First-principles data

DFT-r2SCAN gives B2 HfRu (remark: doubtful) a cell volume V (Z = 1) of 33.55 Å³.